We ran r2SCAN+rVV10 on Sr2ScInTe5 [Cmc2_1] and found that its magnitude of the In quadrupole coupling constant is 177 MHz and its highest ν_NQR(In) is 27.8 MHz.
We ran DFT (LDA) on Sc2S2BrI [Pmm2] and found that its reciprocal of the direction-averaged inverse hole effective mass is 0.433 m0.
When C6H4N4O3Zn [P2_1/c] is calculated with r2SCAN+rVV10, the energy above hull (E_hull) is 365 meV per atom, the cohesive energy per atom is 4.94 eV/atom and the density is 2.20 g/cm³.
When Ta4Rh5Sb5 [I-4] (T = 300 K) is calculated with DFT-r2SCAN, the phonon frequency at which cumulative κ_lat reaches 50% of the total is 45 cm-1 and the phonon frequency at which cumulative κ_lat reaches 90% of the total is 107 cm-1.
We ran r2SCAN with HSE06 band edges on O vacancy in SrSc2(SeO3)4 [P-1] (site 2i at 0.15 0.65 0.9) (remark: further charges may be stable) and found that its transition level ε(+2/+1) measured from the VBM is 1.97 eV, its transition level ε(+2/+1) measured down from the CBM is 3.66 eV, its transition level ε(+1/0) measured from the VBM is 2.49 eV and its transition level ε(+1/0) measured down from the CBM is 3.14 eV.
When the (010) surface of Ca6SeTe5 [C2/m] (6.6 Å thick layer) is calculated with HISS, the CBM depth below vacuum is 2.73 eV.
We ran PET-MAD-S 1.6 (machine-learned potential) on YSc2InN4 [I4/mmm] (+1% axial strain in the [110] direction) and found that its energy relative to the unstrained structure is 1.179 meV per atom and its σ (uniaxial, tension positive) is 2.950 GPa.
We ran r2SCAN+rVV10 with HSE06 band edges on C2/c V2Se9(110) on F-43m AlAs(110) and found that its VBO (film − the substrate) is -0.165 eV and its CBO (film − the substrate) is -0.611 eV.
We ran DFT-HSE06 on the (Mg_Zr–Sr_Zr) defect complex in monoclinic zirconium oxide [P2_1/c] (remark: the host may rearrange around Mg_Zr–Sr_Zr(0)) and found that its total magnetic moment in charge state 0 is 0 μB.
When Pd(001) on ZrSi(111) (FeB structure) is calculated with r2SCAN+rVV10, the interfacial distance is 0.88 angstrom.
We ran DFT-HSE06 on NH4NaMnP2O7·3H2O [Cc] and found that its computed VBM–CBM gap is 5.26 eV.
We ran r2SCAN+rVV10 on the 121Sb nuclear gamma resonance (NGR) spectrum of Y4SbTeSe2 [P2/m] and found that its Sb Mössbauer isomer shift with respect to InSb is 1.73 mm/s, its e²qQ for Sb is 0.54 mm/s, its zz component of the Sb electric-field-gradient tensor in its principal axis system is -1.22 ×10²¹ V/m² and its asymmetry parameter η of the Sb EFG tensor is 0.61.